[r²SCAN] TaLaCa₂O₆ [#148]: electron density of states mass = 0.82 m_e, effective density of conduction states at 300 K = 1.9e+19 per cm³, distance to the next conduction band = 0.59 eV, hole mass = 3.7 m_e, hole density of states mass = 11 m_e, effective density of valence states at 300 K = 8.6e+20 per cm³
[r²SCAN] Ni₂Fe₇ [#164] (remark: 47% if the elements aren't told apart): share of the equilibrium shape on its main form of face = 24 %
[r2SCAN with spin–orbit coupling] ErAgSn [P63mc], electrons (remark: The undoped crystal's own electrons and holes change the coefficient by 10 μV/K or more up to 10²¹ per cm³ at 300 K, up to 10²¹ at 600 K and up to 10²¹ at 900 K, and the second set's often at heavier doping and lower temperature too. Those values hang on the overlap, and on giving electrons and holes the same relaxation time. r2SCAN can close a real gap. In the DFT code and without spin-orbit coupling, HSE06 gives these bands no gap): Seebeck coefficient at 300 K (doping 1e+18 per cm³) = -14 μV/K, Seebeck coefficient at 300 K (doping 1e+19 per cm³) = -14 μV/K, Seebeck coefficient at 300 K (doping 1e+20 per cm³) = -13 μV/K, Seebeck coefficient at 300 K (doping 1e+21 per cm³) = -13 μV/K
[PBEsol] In2CF2 [P-3m1] (remark: without LO-TO splitting): highest zone-center phonon frequency = 455 cm⁻¹
[HSE06+D3(BJ)] Pt₅S₃Se₅Te₂ [#156], -3% biaxial strain in the (0001) plane (remark: doubtful: it relaxed to a cell whose proportions differ from the given one's by over 8%): computed band gap = 0.0 eV
[GFN1-xTB (tight binding)] zinc-blende SiGe, -2.4% uniaxial strain along [001]: energy relative to the unstrained cell = 3.177 meV/atom, uniaxial stress, positive in tension = -1.784 GPa
[r²SCAN] Zn₂MgSe₃ [#9] (remark: signs depend on the cell's orientation): ions' part of the Pockels coefficient (r33) = 0.07 pm/V, ions' part of the Pockels coefficient (r62) = 0.04 pm/V, ions' part of the Pockels coefficient (r11) = -0.02 pm/V, ions' part of the Pockels coefficient (r21) = -0.01 pm/V, ions' part of the Pockels coefficient (r42) = -0.05 pm/V, ions' part of the Pockels coefficient (r23) = -0.01 pm/V
[r²SCAN] LaCaNS [#160] (remark: signs depend on the cell's orientation): Pockels coefficient (r22) = -2.98 pm/V, Pockels coefficient (r33) = -2.93 pm/V, Pockels coefficient (r13) = -1.11 pm/V, Pockels coefficient (r51) = -0.39 pm/V